First-principles data

rhombohedral Na3Sc3ZrSe8 (space group No. 166) / DFT (r2SCAN) / mean atomic volume 24.4 Å³/atom